Simulation summary

| Formula | Space group | System | Method | Result | experiment |
|---|---|---|---|---|---|
| cubic indium zinc sulfide (ZnIn2S4) | - | - | r2SCAN | heat capacity C_v at 50 K 43.4 J/(mol K); heat capacity C_v at 100 K 96.6 J/(mol K); heat capacity C_v at 200 K 145.6 J/(mol K); heat capacity C_v at 298 K 160.3 J/(mol K); heat capacity C_v at 600 K 170.8 J/(mol K); heat capacity C_v at 1000 K 172.9 J/(mol K) | - |
| Sr2PdAu3Sb4 | P-4m2 | - | r2SCAN+rVV10 | E above hull 85 meV per atom; cohesion energy 3.72 eV per atom; density of states at the Fermi level 0.31 per eV per atom; Sommerfeld parameter γ from the bare DOS at E_F 7.4 mJ/(mol K²); ρ 9.08 g/cm³; SOC-corrected formation energy -0.626 eV per atom | - |
| Ta2Co3Au2 | R-3m | (0001) surface, 13.3 Å film | PBEsol+DMFT | coefficient of the T-linear term in the electronic heat capacity 23.590 mJ/(mol K²) | - |
| hcp nickel (Ni) | P63/mmc | +1.5% shear deformation between [1-100] and [11-20] | PBEsol+DMFT | coefficient of the T-linear term in the electronic heat capacity 28.11 mJ/(mol K²) | unstrained Ni (Fm-3m): Sommerfeld coefficient = 7.28 mJ/(mol K²) (low temperature) |